PBEsol run on Al2Na2SeS3 in #5 finished: Voigt–Reuss–Hill shear modulus = 10.55 GPa, Young's modulus E in the Hill approximation = 28.71 GPa, Hill-averaged Poisson ratio = 0.360, polycrystalline longitudinal sound velocity = 4.415 km/s, isotropic aggregate VS = 2.064 km/s
r2SCAN run on HfZrO4 in P21, (102) surface, ending in ZrO over HfO, from the bulk band edges finished: surface IP = 6.88 eV
r2SCAN+D3 run on LiF in #225 finished: TO phonon frequency at Γ = 339 cm-1 [experiment: zone-centre TO phonon = 304 cm⁻¹ (far-infrared spectroscopy)]
HSE06 run on Ac2CoPuO8 in P-1 finished: largest unsigned sphere-projected magnetic moment among cobalt sites = 1.72 μB, largest unsigned sphere-projected magnetic moment among plutonium sites = 1.12 μB